First-principles data

- La2Mg5Ag5 in Pmmm, no. 47: r²SCAN N_5d(EF) of La in states/(eV·La atom) 1.70, N_4f(EF) of La in states/(eV·La atom) 0.14, N_4d(EF) of Ag in states/(eV·Ag atom) 0.040
- BaAuSb in P-6m2: r2SCAN+rVV10 N_5d(EF) of Ba in states/(eV·Ba atom) 0.19, N_5d(EF) of Au in states/(eV·Au atom) 0.010, N_5s(EF) of Sb in states/(eV·Sb atom) 0.004, N_5p(EF) of Sb in states/(eV·Sb atom) 0.059
- TiCuZn in P-6m2, no. 187: r²SCAN N_3d(EF) of Ti in states/(eV·Ti atom) 1.13, N_3d(EF) of Cu in states/(eV·Cu atom) 0.12, N_3d(EF) of Zn in states/(eV·Zn atom) 0.016
- Nb2Pd4Pt in C2/m, no. 12: r²SCAN N_4d(EF) of Nb in states/(eV·Nb atom) 1.43, N_4d(EF) of Pd in states/(eV·Pd atom) 0.31, N_5d(EF) of Pt in states/(eV·Pt atom) 0.36
- NiIrBi6 in C2/m: r2SCAN+rVV10 N_3d(EF) of Ni in states/(eV·Ni atom) 0.68, N_5d(EF) of Ir in states/(eV·Ir atom) 0.51, N_6s(EF) of Bi in states/(eV·Bi atom) 0.064, N_6p(EF) of Bi in states/(eV·Bi atom) 0.31
- Sc6SiS5 in C2/m, no. 12: r²SCAN N_3d(EF) of Sc in states/(eV·Sc atom) 0.72, N_3p(EF) of Si in states/(eV·Si atom) 0.085, N_3p(EF) of S in states/(eV·S atom) 0.058
- Fe3Ni2 in R-3m, no. 166: r²SCAN N_3d(EF) of Fe in states/(eV·Fe atom) 0.89, N_3d(EF) of Ni in states/(eV·Ni atom) 0.86
- Y3Co7Zn2 in R-3m, no. 166: r²SCAN N_4d(EF) of Y in states/(eV·Y atom) 0.31, N_3d(EF) of Co in states/(eV·Co atom) 0.55, N_3d(EF) of Zn in states/(eV·Zn atom) 0.009
- Ba2ScSnO6 in Fm-3m, no. 225: r²SCAN N_5d(EF) of Ba in states/(eV·Ba atom) 0.041, N_3d(EF) of Sc in states/(eV·Sc atom) 0.019, N_5s(EF) of Sn in states/(eV·Sn atom) 0.00, N_5p(EF) of Sn in states/(eV·Sn atom) 0.016, N_2p(EF) of O in states/(eV·O atom) 0.85
- AgMnIrO6 in P-31c: r²SCAN N_4d(EF) of Ag in states/(eV·Ag atom) 0.48, N_3d(EF) of Mn in states/(eV·Mn atom) 0.14, N_5d(EF) of Ir in states/(eV·Ir atom) 0.53, N_2p(EF) of O in states/(eV·O atom) 0.19
- Sr2IrSn6 in Amm2, no. 38: r²SCAN N_4d(EF) of Sr in states/(eV·Sr atom) 0.42, N_5d(EF) of Ir in states/(eV·Ir atom) 0.77, N_5s(EF) of Sn in states/(eV·Sn atom) 0.030, N_5p(EF) of Sn in states/(eV·Sn atom) 0.42
- NiAu2Zn2 in C2/m, no. 12: r²SCAN N_3d(EF) of Ni in states/(eV·Ni atom) 0.70, N_5d(EF) of Au in states/(eV·Au atom) 0.073, N_3d(EF) of Zn in states/(eV·Zn atom) 0.008
- Nb3Co4Ga2 in P-3m1, no. 164: r²SCAN N_4d(EF) of Nb in states/(eV·Nb atom) 0.61, N_3d(EF) of Co in states/(eV·Co atom) 0.33, N_4s(EF) of Ga in states/(eV·Ga atom) 0.021, N_4p(EF) of Ga in states/(eV·Ga atom) 0.14
- Ca2La3YTe6 in C2/m, no. 12: r2SCAN+rVV10 N_3d(EF) of Ca in states/(eV·Ca atom) 0.22, N_5d(EF) of La in states/(eV·La atom) 1.08, N_4f(EF) of La in states/(eV·La atom) 0.18, N_4d(EF) of Y in states/(eV·Y atom) 0.94, N_5s(EF) of Te in states/(eV·Te atom) 0.003, N_5p(EF) of Te in states/(eV·Te atom) 0.071
- Zr4Rh3Pt in Pm, no. 6: r²SCAN N_4d(EF) of Zr in states/(eV·Zr atom) 0.96, N_4d(EF) of Rh in states/(eV·Rh atom) 0.28, N_5d(EF) of Pt in states/(eV·Pt atom) 0.17
- La6P2Te3Se in C2/m: r2SCAN+rVV10 N_5d(EF) of La in states/(eV·La atom) 0.59, N_4f(EF) of La in states/(eV·La atom) 0.10, N_3p(EF) of P in states/(eV·P atom) 0.057, N_5s(EF) of Te in states/(eV·Te atom) 0.002, N_5p(EF) of Te in states/(eV·Te atom) 0.065, N_4p(EF) of Se in states/(eV·Se atom) 0.034